DFT results

MgHf2Rh2 (P4/mbm, #127) / r2SCAN meta-GGA / energy above hull 61 meV/atom / cohesive energy 5.76 eV/atom / states at Fermi level 0.59 per eV per atom / unenhanced Sommerfeld coefficient 6.90 mJ/(mol K²) / density 10.6 g/cm³ / formation energy with spin-orbit coupling -0.699 eV/atom